{"compound": "monoclinic AlSbO₄", "space_group": "No. 13", "method": "r²SCAN", "min. optical phonon freq. at Γ (imag. as negative) [cm-1]": 181.6, "average ε∞": 3.752, "n_avg (long-wavelength limit, mean over directions)": 1.937}
{"compound": "chalcopyrite MgSnP₂", "system": "Co_Sn", "method": "r²SCAN with HSE06 band edges", "zero-phonon energy for hole capture at a centre of charge -2 [eV]": 1.26, "relaxation energy for hole capture in charge state -2 [eV]": 0.13, "Eem (radiative h⁺ capture, initial charge -2) [eV]": 1.13, "PL band width W(300 K) for hole capture by the -2 state [eV]": 0.19}
{"compound": "Ni2GeO4", "space_group": "Fd-3m", "system": "H substituting for O, 1 in 16", "method": "PBEsol+U", "M_tot per cell [Bohr magnetons]": 15, "largest on-site spin moment [Bohr magnetons]": 1.791}
{"compound": "C6H12FeN8O8", "space_group": "P-1", "method": "r²SCAN+rVV10", "conduction-band effective mass [mₑ]": 1.90}
{"compound": "cubic Li₃Zn", "space_group": "No. 225", "method": "r²SCAN", "DOS near EF (about ±0.2 eV) [states/eV per atom]": 0.417, "average Fermi velocity [10⁵ m/s]": 8.111, "G_VRH [GPa]": 8.46, "Young's modulus (Voigt–Reuss–Hill average) [GPa]": 22.71, "C11 [GPa]": 26.49, "C12 [GPa]": 22.89}
{"compound": "monoclinic Sr₂SnF₈", "space_group": "No. 12", "method": "r²SCAN", "C44 [GPa]": 17.0, "C55 [GPa]": 44.9, "C66 [GPa]": 9.2, "C15 [GPa]": -10.2, "C25 [GPa]": 11.9, "C35 [GPa]": 0.8}
{"compound": "Fm-3m BaSe(100) on P-3m1 HfS2(0001)", "method": "r²SCAN+rVV10 with HSE06 band edges", "VBO (film relative to the substrate) [eV]": 1.54, "CBO (film relative to the substrate) [eV]": 2.36}
{"compound": "Sr4BiBr5", "space_group": "C2/m", "method": "BLYP", "V/N [Å³ per atom]": 43.5}
{"compound": "tetragonal LaMg₁₂", "space_group": "No. 139", "method": "r²SCAN", "R at λ = 450 nm [%]": 75, "R at λ = 550 nm [%]": 75, "R at λ = 633 nm [%]": 80, "R at λ = 650 nm [%]": 79}
{"compound": "h-BN-type MgO", "system": "conduction-band electrons", "method": "r²SCAN + spin-orbit coupling", "(S²σ/τ)_max at T = 300 K [×10¹⁰ W/(m K² s)]": 2.5, "(S²σ/τ)_max at T = 600 K [×10¹⁰ W/(m K² s)]": 7.1, "(S²σ/τ)_max at T = 900 K [×10¹⁰ W/(m K² s)]": 13}
{"compound": "rhombohedral SrS₂O₆", "space_group": "No. 146", "system": "isolated sheet, layer count 3", "method": "HSE06+D3", "cleaving energy [J/m²]": 0.10}
{"compound": "double perovskite Cs₂AgAsBr₆", "method": "HSE", "theoretical E_gap [eV]": 1.39}